Formula	Symmetry	Theory	Result
Sr7Sn10As12	P2/m	DFT (PBEsol)	cell volume 799.8 Å³; number of atoms in the cell 29
Al3BN2P2	P-4m2	DFT-LDA	cell volume (Z = 1) 100.9 Å³